Calculated properties

crystal	symmetry	theory	remark	result
Sn2LaNaO6	R3	r2SCAN meta-GGA	doubtful	mean clamped-ion dielectric constant 4.123; zero-frequency electronic refractive index (directional average) 2.030; optical anisotropy Δn (ne − no) -0.038
ordered Sr0.5Ca0.5Te3	P-4	GGA-PBEsol	doubtful	mean clamped-ion dielectric constant 21.25; zero-frequency electronic refractive index (directional average) 4.610
LaTeO3F	P-1	r2SCAN meta-GGA	-	mean clamped-ion dielectric constant 3.072; zero-frequency electronic refractive index (directional average) 1.753
ordered LiAlTe0.5Se1.5	C2	GGA-PBEsol	-	mean clamped-ion dielectric constant 5.479; zero-frequency electronic refractive index (directional average) 2.341
GeC	P42/mnm	r2SCAN+D3(BJ)	-	mean clamped-ion dielectric constant 7.356; zero-frequency electronic refractive index (directional average) 2.712; optical anisotropy Δn (ne − no) -0.076
cadmium metastannate (CdSnO3)	P21/m	r2SCAN meta-GGA	-	mean clamped-ion dielectric constant 3.998; zero-frequency electronic refractive index (directional average) 2.000
SnSrF6	R-3	SOGGA11	doubtful	mean clamped-ion dielectric constant 1.940; zero-frequency electronic refractive index (directional average) 1.393; optical anisotropy Δn (ne − no) 0.044
Sb3GaSe2S2Te2	Cm	r2SCAN+D3(BJ)	doubtful	mean clamped-ion dielectric constant 15.44; zero-frequency electronic refractive index (directional average) 3.930